Simulation summary

Formula	Space group	Theory	Remark	Result
amorphous Si86Zr14 oxynitride with 66% N	-	r2SCAN+rVV10	a learned potential made the glass	vibrational entropy at 300 K 1.42 k_B per atom; E_ZPE 104 meV atom⁻¹
MoPt	P4/mmm	r²SCAN	-	entropy at 298.15 K 73.56 J/(mol K)